First-principles data

## CdNaKTe2 (P3m1)
HSEsol results
magnetic moment: 0.00 μB/formula unit

## V2BC (Cmcm)
r2SCAN results
magnetic moment: 0.00 μB/formula unit

## Ti6CN5 (C2/m)
r2SCAN results
magnetic moment: 0.00 μB/formula unit

## RuMgCl6 (P-31m)
r2SCAN+rVV10 results
magnetic moment: 0.00 μB/formula unit

## RbMnI3 (Imma)
r2SCAN results
magnetic moment: 0.00 μB/formula unit

## Ga2SiN3 (Cm)
r2SCAN results
magnetic moment: 0.00 μB/formula unit

## Os2ThB2 (Fddd)
r2SCAN results
magnetic moment: 0.00 μB/formula unit

## CsGeI2Br (Pc)
r2SCAN+rVV10 results
magnetic moment: 0.00 μB/formula unit